NaLiBe2As2 (P-3m1), (11-20) surface, 9.5 Å film
functional: sX-LDA
CBM depth below vacuum: 3.31 eV